Calculated properties

We ran r²SCAN on Al1 Ti3 in Pm-3n and found that its energy above hull is 66 meV/atom, its cohesive energy is 4.64 eV/atom, its states at Fermi level is 0.88 per eV per atom, its unenhanced Sommerfeld coefficient is 8.28 mJ/(mol K²) and its density is 4.21 g/cm³. Experiment gives Al1 Ti3 (P63/mmc) a density of 4.2 g/cm³.